Computed values

When Rh<sub>9</sub>Mn<sub>2</sub>Cr (No. 123) is calculated with r²SCAN, the unit-cell volume is 163.8 Å³ and the number of formula units Z is 1.

We ran PBE on Sn<sub>2</sub>InN (No. 194) and found that its unit-cell volume (Z = 2) is 172.0 Å³.

We ran r²SCAN on Pd2Cu5 (C2/c) and found that its unit-cell volume (Z = 4) is 351.1 Å³ and its volume per atom is 12.54 Å³.

When CaCsI<sub>3</sub> (No. 63) is calculated with PBEsol, the unit-cell volume (20 atoms) is 846.4 Å³.